With r2SCAN, we obtain for tetragonal Sc₉GaAl₂ (No. 123) an incompressibility of 65 GPa.

Calculations on orthorhombic ZrPdSn (No. 62) with PET-OMAD-S (machine-learned potential) yield an incompressibility of 122 GPa.

With r2SCAN+U+rVV10, we obtain for rhombohedral Ni₆NbMo₂SbO₁₇ (No. 146) an incompressibility of 91 GPa.

Calculations on rhombohedral Zn₂CrAl₃O₈ (No. 166) with rigid-ion Morse (force field) yield an incompressibility of 218 GPa.

With r2SCAN, we obtain for Ni3Ti-type HfPt₃ an incompressibility of 251 GPa.

Calculations on orthorhombic NbMoPt₆ (No. 25) with r2SCAN yield an incompressibility of 280 GPa.

With MACE-MPA-0 (machine-learned potential), we obtain for monoclinic CsK₂Tl₃I₆ (No. 8) an incompressibility of 11 GPa.

Calculations on monoclinic Ir₂Co₈NiRh (No. 5) with PET-OMat-S (machine-learned potential) yield an incompressibility of 160 GPa.

Calculations on monoclinic K₃TbCl₆ (No. 14) with r2SCAN yield an incompressibility of 17 GPa.

Calculations on tetragonal C₂₄H₂₀N₄ (No. 121) with r2SCAN+rVV10 yield an incompressibility of 14 GPa.

Calculations on FeZn6 (Fm-3m) with r2SCAN yield an incompressibility of 95 GPa.

With r2SCAN, we obtain for rhombohedral CaYIn₄O₈ (No. 160) an incompressibility of 132 GPa.

With PBEsol, we obtain for rhombohedral Mn₂Co₄AlGe (No. 166) an incompressibility of 221 GPa.

Calculations on tetragonal Sc₂IrAu (No. 123) with r2SCAN yield an incompressibility of 140 GPa.

Calculations on monoclinic Sc₆BS₅ (No. 12) with r2SCAN yield an incompressibility of 102 GPa.

With r2SCAN, we obtain for orthorhombic HoAu₃ (No. 59) an incompressibility of 118 GPa.

Calculations on trigonal Ba₃SrTa₂S₉ (No. 164) with PBEsol yield an incompressibility of 49 GPa.

With HSE06, we obtain for rhombohedral Ti₂V₃Cu (No. 166) an incompressibility of 167 GPa.

With r2SCAN, we obtain for rhombohedral ordered BaPd₃In₀.₅Ga₀.₅ (No. 148) an incompressibility of 73 GPa.

Calculations on monoclinic Sc₅SbSe₅ (No. 12) with r2SCAN yield an incompressibility of 69 GPa.

Calculations on hexagonal WRe₆Ir (No. 187) with r2SCAN yield an incompressibility of 378 GPa.

Calculations on orthorhombic HfMnP (No. 62) with r2SCAN yield an incompressibility of 177 GPa.

Calculations on Ta3Cu2N (P4132) with r2SCAN yield an incompressibility of 237 GPa.

Calculations on hexagonal MnSn (No. 194) with r2SCAN yield an incompressibility of 66 GPa.